Simulation summary

* Ta3NbMo2 [P4/mmm]: TM unit cell volume (6 atoms) 102.0 Å³, volume per atom 17.00 Å³
* Al3InSTe5 [Cm]: r2SCAN+rVV10 unit cell volume 601.6 Å³, number of formula units Z 2, volume per atom 30.08 Å³
* Ba3YBi3 [Cmce]: r2SCAN+rVV10 unit cell volume (56 atoms) 2480 Å³, volume per atom 44.29 Å³
* AlBiHK [P3m1]: PBEsol unit cell volume (4 atoms) 103.2 Å³
* C4Hf3Nb [Pm-3m]: PET-OMAD-S (machine-learned potential) unit cell volume (8 atoms) 95.08 Å³
* Rb2LiTeH [P4/mmm]: LDA unit cell volume (5 atoms) 137.6 Å³, volume per atom 27.51 Å³
* In2PSb [P-4m2]: LDA unit cell volume 116.4 Å³, number of formula units Z 1, volume per atom 29.10 Å³
* Hf2SiPTe2 [P-4m2]: r2SCAN+D3(BJ) unit cell volume 132.2 Å³, number of atoms in the cell 6, volume per atom 22.04 Å³
* Co2Si [Fm-3m]: PBEsol unit cell volume (Z = 4) 141.6 Å³, volume per atom 11.80 Å³
* Cd4SeTe3 [P3m1]: HSE12 unit cell volume 268.9 Å³, number of formula units Z 1, volume per atom 33.61 Å³
* PbFCl-type BaFI: HSE06+D3 unit cell volume (Z = 2) 165.8 Å³, volume per atom 27.63 Å³
* GeSi3 [Cm]: PBEsol unit cell volume 498.5 Å³, number of formula units Z 6
* SeTa2 [C2/m]: MACE-MPA-0 (machine-learned potential) unit cell volume (Z = 8) 446.2 Å³
* 2H-CGe: r2SCAN unit cell volume (4 atoms) 47.71 Å³, volume per atom 11.93 Å³
* CaO8Si3Zn [P-1]: r2SCAN unit cell volume 337.7 Å³, number of formula units Z 2
* D019 GeMn3: revPBE unit cell volume 99.52 Å³, number of formula units Z 2